[r²SCAN+rVV10] RbBaAsI6 in P312: average QTAIM charge of Rb = 0.84 e, average QTAIM charge of Ba = 1.50 e, average QTAIM charge of As = 0.71 e, average QTAIM charge of I = -0.51 e
[r2SCAN] MnPd2Pt9 in P4/mmm: average QTAIM charge of Mn = 1.14 e, average QTAIM charge of Pd = 0.18 e, average QTAIM charge of Pt = -0.17 e
[r2SCAN] Nb4WMn5 in P4/mmm: average QTAIM charge of Nb = 0.76 e, average QTAIM charge of W = 0.03 e, average QTAIM charge of Mn = -0.61 e
[r2SCAN] Y3IrGa3Si2 in P-62m: average QTAIM charge of Y = 1.61 e, average QTAIM charge of Ir = -1.75 e, average QTAIM charge of Ga = 0.01 e, average QTAIM charge of Si = -1.57 e